DFT (r2SCAN) predicts that a substitutional As impurity at the N site (As_N) in gallium nitride (GaN) has a charge-state transition level (+/0) referenced to the VBM of 0.06 eV. Experimentally, GaN (P63mc) has a defect level above the valence band of 0.6 eV (for As, donor-like state, approximate value).

hybrid DFT (HSE06) gives a substitutional O impurity at the As site (O_As) in Ta4Co5As5 (I-4) (2c site (0, 0.5, 0.25)) a charge-state transition level (+/0) referenced to the VBM of 0.61 eV, a charge-state transition level (+/0) under the CBM of 1.27 eV, a charge-state transition level (0/-) referenced to the VBM of 0.83 eV, a charge-state transition level (0/-) under the CBM of 1.06 eV, a charge-state transition level (-/2-) referenced to the VBM of 1.66 eV and a charge-state transition level (-/2-) under the CBM of 0.22 eV.

DFT (r2SCAN) predicts that Cu on Ta's site in amorphous Ta2O5 (mean over sites) (remark: the same calculation in HSE06 failed its lab check; a learned potential made the glass) has a charge-state transition level (0/3-) referenced to the VBM of 1.14 eV.

hybrid DFT (HSE06) predicts that a substitutional Co impurity at the Cu site (Co_Cu) in LaCuS2 (P21/c) has a charge-state transition level (+/0) referenced to the VBM of 0.94 eV and a charge-state transition level (+/0) under the CBM of 1.25 eV.

DD-RSH-CAM gives an O vacancy (V_O) in W2O3(PO4)2 (Pnma) (4c site (0.33, 0.25, 0.52)) (remark: further charges may be stable) a charge-state transition level (2+/+) referenced to the VBM of 4.34 eV and a charge-state transition level (2+/+) under the CBM of 1.39 eV.

r2SCAN with HSE06 band edges gives an interstitial Cu atom (Cu_i) in magnesium cyanamide (MgCN2) (P63/mmc) (remark: further charges may be stable) a charge-state transition level (+/-) referenced to the VBM of 3.48 eV and a charge-state transition level (+/-) under the CBM of 1.49 eV.

DD-RSH-CAM predicts that an O vacancy (Vac_O) in BiZn2VO6 (P-1) (Wyckoff position 2i (0.44, 0.62, 0.19)) has a charge-state transition level (2+/+) referenced to the VBM of 2.56 eV and a charge-state transition level (2+/+) under the CBM of 2.62 eV.

r2SCAN with HSE06 band edges predicts that O vacancy in PbTeO3 (P41) (site 4a at 0.12 0.48 0.6) has a charge-state transition level (2+/0) referenced to the VBM of 2.17 eV, a charge-state transition level (2+/0) under the CBM of 1.65 eV, a charge-state transition level (0/2-) referenced to the VBM of 2.90 eV and a charge-state transition level (0/2-) under the CBM of 0.92 eV.